First-principles data

ScSb3Te6 in R-3m, #166, N_Te defect, 9e (0.5, 0, 0), under optimal growth conditions for forming this defect by r2SCAN+rVV10 with HSE06 band edges → formation energy ΔE_f with the Fermi level at the center of the bandgap 2.72 eV